BaSrNp₂O₆ [Cmmm]; r2SCAN meta-GGA; energy above the ground-state hull 49 meV/atom; cohesive energy E_c 6.34 eV per atom; mass density 7.93 g cm⁻³; formation energy E_f calculated with spin–orbit coupling (SOC) -3.386 eV per atom